First-principles data

* Cu2BeGeS4 (I-42m), electrons: r²SCAN with spin–orbit coupling (remark: The undoped crystal's own electrons and holes change the coefficient by 10 μV/K or more up to 10¹⁸ per cm³ at 600 K and up to 10¹⁹ at 900 K, and the second set's often at heavier doping and lower temperature too. Those values hang on the gap, and on giving electrons and holes the same relaxation time. r2SCAN usually makes a gap too narrow. HSE06 gives these bands a gap of 1.53 eV) Seebeck coefficient at 300 K (doping 1e+18 per cm³) -468 μV/K, Seebeck coefficient at 300 K (doping 1e+19 per cm³) -275 μV/K, Seebeck coefficient at 300 K (doping 1e+20 per cm³) -118 μV/K, Seebeck coefficient at 300 K (doping 1e+21 per cm³) -31 μV/K
* Bi₄SSeTe₄ (P2/m): r²SCAN+D3(BJ) volume 32.4 Å³/atom
* CaMgZn (P4/nmm): DFT (r2SCAN) interband ε2 (3 eV) 5.0, interband ε2 (5 eV) 3.2
* AlGa₄P₆Sc (P3m1): r²SCAN+rVV10+SOC formation energy -0.63 eV/atom
* In₂O₃Ti (Pnma): hybrid DFT (HSE06) calculated band gap 1.61 eV
* CrMoO₇V (P1̄): r²SCAN+U shifted to the HSE06 gap refractive index at long wavelengths 2.10, electronic permittivity 4.43, refractive index at 589 nm 2.18, birefringence at long wavelengths 0.119, birefringence at 589 nm 0.130, Abbe number 19
* C₄Hf₂SiTi (P3m1), (112̄0) face, slab thickness = 8.5 Å: hybrid DFT (HSE06) mean distance to the nearest neighbour 1.979 Å, distance between the film's outermost nuclei 7.176 Å, shortest distance between two atoms 1.802 Å
* magnesium oxide (MgO) (P6₃/mmc): the study of doping limits (r²SCAN, against HSE06's band edges) p-type doping limit above the valence-band top 0.59 eV, n-type doping limit below the conduction-band bottom 0.29 eV
* AgMg₂Ni (P4/mmm): DFT (r2SCAN) unscreened plasma energy of free electrons 6.89 eV, least unscreened plasma energy over polarisations 6.26 eV, lowest plasmon 10.30 eV, plasmonic quality −ε1/ε2 at 633 nm 0.18, sunlight absorbed by an opaque piece 28 %, daylight through a 10 nm film 18 %
* tetragonal zircon BiVO4 (I41/amd): DFT (r2SCAN) formation energy -2.12 eV/atom
* rock salt calcium sulfide (Fm3̄m), N(S) center: hybrid DFT (HSE06) transition level above valence band (+2/0) 0.75 eV, transition level below conduction band (+2/0) 2.67 eV, transition level above valence band (0/-1) 1.46 eV, transition level below conduction band (0/-1) 1.96 eV
* PtSbSn (P2/m): DFT (r2SCAN) elastic constant (C44) 27.9 GPa, elastic constant (C55) 67.9 GPa, elastic constant (C66) 50.2 GPa, elastic constant (C15) 2.7 GPa, elastic constant (C25) 0.2 GPa, elastic constant (C35) 1.4 GPa
* GaTi₂V (Ama2): DFT (r2SCAN) elastic constant (C44) 77.4 GPa, elastic constant (C55) 58.6 GPa, elastic constant (C66) 66.9 GPa
* TlCu2OsCl8 (P-1): r²SCAN+U+rVV10 states at the Fermi level 0.18 per eV per atom
* In₃Pd₁₂Pt (P4/mmm): DFT (r2SCAN) resistivity times mean free path along worst axis 19.8 ×10⁻¹⁶ Ω m²
* ordered Ga₀.₂Al₀.₈Sb (I4̄m2): WC calculated band gap 0.89 eV [lab value: Ga0.2Al0.8Sb (alloy, F-43m): band gap = 1.49 eV (300 K, cast ingot, p-type 8.6e17 to 2.8e18 cm-3, optical)]
* D019 Ti3In (P63/mmc), substrate: TiN(111): DFT (r2SCAN) strain at the best simple match to TiN(111) 1.4 %, strain at the best match to TiN(111) that keeps its symmetry 1.4 %, strain at the best simple match to TiN(111) that keeps its symmetry 1.4 %, smallest cell that fits TiN(111) within 2% 31 Å²
* interface of β-AlGaO₃ with β-Ga₁.₇₅Al₀.₂₅O₃, coherently strained to (001)-oriented β-Ga₂O₃: a dielectric-dependent hybrid with spin–orbit coupling electron barrier from the first layer into the second -0.720 eV, calculated first layer's gap 6.044 eV, calculated second layer's gap 5.231 eV
* BaCoO₅Pu (C2/c): r²SCAN+U site moments (Co) 2.43 μB, site moments (Pu) 2.25 μB
* quartz-type boron phosphate (P3₁21), T = 300 K: DFT (r2SCAN) cubic forces at classical thermal displacements percent of harmonic 12, four phonon percent of heat carrying phonons scattering 13, tunnelling percent of conductivity 4
* Ag₃La₄Ni (P4/mmm): DFT (r2SCAN) wavelength (dip in reflectance) 580 nm, reflectance (dip in reflectance) 50 %
* Ba4GeP (P4/mmm), +3.6% shear strain between [110] and [001]: DFT-PBEsol (remark: without LO-TO splitting) highest zone-center phonon 191 cm-1
* Ge₁₃PSi₁₇Zn (Pm): DFT (r2SCAN) electrons per atom (filled shells, Zn 3d) 9.9, band centre from the Fermi level (filled shells, Zn 3d) -6.85 eV, electrons per atom (filled shells, Ge 4s) 1.3, band centre from the Fermi level (filled shells, Ge 4s) -9.24 eV, electrons per atom (filled shells, Ge 4p) 2.7, band centre from the Fermi level (filled shells, Ge 4p) -3.63 eV
* Se₄TeZr (P2/m): r²SCAN+rVV10 energy above hull 65 meV/atom, cohesive energy 3.98 eV/atom, density 5.49 g/cm³, formation energy with spin-orbit coupling -0.763 eV/atom